| Crystal | Space group | Functional | Result |
|---|---|---|---|
| Ga<sub>2</sub>Pd<sub>4</sub>Sr<sub>3</sub> | C2/m | r²SCAN | unscreened Drude plasma energy 4.06 eV; unscreened plasma energy (minimum over polarisation directions) 2.21 eV; position of the lowest plasmon resonance 6.91 eV; plasmonic quality factor −ε<sub>1</sub>/ε<sub>2</sub> at 633 nm 0.81; solar absorptance at zero transmittance 37 %; VLT (10 nm film) 47 % |
| Ho6Ni2Ga | Immm | r²SCAN | unscreened Drude plasma energy 1.84 eV; unscreened plasma energy (minimum over polarisation directions) 1.57 eV; position of the lowest plasmon resonance 13.41 eV; plasmonic quality factor −ε<sub>1</sub>/ε<sub>2</sub> at 633 nm 0.19; solar absorptance at zero transmittance 42 %; VLT (10 nm film) 26 % |
| Ga<sub>3</sub>Zn<sub>3</sub>Ta | R-3m | r²SCAN | unscreened Drude plasma energy 5.81 eV; unscreened plasma energy (minimum over polarisation directions) 5.05 eV; position of the lowest plasmon resonance 14.40 eV; solar absorptance at zero transmittance 44 %; VLT (10 nm film) 27 %; hyperbolic spectral bandwidth Δ(ħω) 0.00 eV |
| Ag<sub>7</sub>Cu<sub>2</sub> | I4/mmm | r²SCAN | unscreened Drude plasma energy 8.75 eV; unscreened plasma energy (minimum over polarisation directions) 8.43 eV; plasmonic quality factor −ε<sub>1</sub>/ε<sub>2</sub> at 633 nm 9.8; solar absorptance at zero transmittance 12 %; VLT (10 nm film) 58 %; hyperbolic spectral bandwidth Δ(ħω) 0.00 eV |
| TaScB<sub>3</sub> | Cmcm | r²SCAN | unscreened Drude plasma energy 4.82 eV; unscreened plasma energy (minimum over polarisation directions) 4.02 eV; position of the lowest plasmon resonance 21.89 eV; solar absorptance at zero transmittance 49 %; VLT (10 nm film) 29 %; hyperbolic spectral bandwidth Δ(ħω) 0.00 eV |
| AlPt<sub>6</sub>Ca<sub>2</sub>B | R-3m | r²SCAN | unscreened Drude plasma energy 4.01 eV; unscreened plasma energy (minimum over polarisation directions) 3.89 eV; solar absorptance at zero transmittance 46 %; VLT (10 nm film) 24 %; hyperbolic spectral bandwidth Δ(ħω) 0.00 eV; avg. Im ε<sub>inter</sub> for λ from 800 to 2500 nm 23 |
| InPt<sub>2</sub>CaGe | P4/nmm | r²SCAN | unscreened Drude plasma energy 5.14 eV; unscreened plasma energy (minimum over polarisation directions) 4.47 eV; position of the lowest plasmon resonance 13.36 eV; plasmonic quality factor −ε<sub>1</sub>/ε<sub>2</sub> at 633 nm 0.77; solar absorptance at zero transmittance 35 %; VLT (10 nm film) 42 % |
| Ga<sub>2</sub>Pt<sub>2</sub>MgCa | P-3m1 | r²SCAN | unscreened Drude plasma energy 6.39 eV; unscreened plasma energy (minimum over polarisation directions) 4.23 eV; position of the lowest plasmon resonance 13.77 eV; plasmonic quality factor −ε<sub>1</sub>/ε<sub>2</sub> at 633 nm 0.50; solar absorptance at zero transmittance 34 % |
| Al<sub>5</sub>RuZr | P4/mmm | r²SCAN | unscreened Drude plasma energy 5.12 eV; unscreened plasma energy (minimum over polarisation directions) 4.81 eV; position of the lowest plasmon resonance 17.07 eV; solar absorptance at zero transmittance 46 %; VLT (10 nm film) 29 %; hyperbolic spectral bandwidth Δ(ħω) 0.00 eV |
| Mg2Ag4Zn3 | C2/m | r²SCAN | unscreened Drude plasma energy 7.88 eV; unscreened plasma energy (minimum over polarisation directions) 7.10 eV; position of the lowest plasmon resonance 8.57 eV; plasmonic quality factor −ε<sub>1</sub>/ε<sub>2</sub> at 633 nm 1.0; solar absorptance at zero transmittance 21 %; VLT (10 nm film) 30 % |
| Ba2In4Ga3Bi | P-4m2 | r²SCAN | unscreened Drude plasma energy 4.29 eV; unscreened plasma energy (minimum over polarisation directions) 1.50 eV; position of the lowest plasmon resonance 10.89 eV; plasmonic quality factor −ε<sub>1</sub>/ε<sub>2</sub> at 633 nm 0.11; solar absorptance at zero transmittance 37 %; VLT (10 nm film) 18 % |
| CuRhCa<sub>2</sub> | Amm2 | r²SCAN | unscreened Drude plasma energy 2.34 eV; unscreened plasma energy (minimum over polarisation directions) 2.16 eV; position of the lowest plasmon resonance 8.84 eV; plasmonic quality factor −ε<sub>1</sub>/ε<sub>2</sub> at 633 nm 0.21; solar absorptance at zero transmittance 45 %; VLT (10 nm film) 33 % |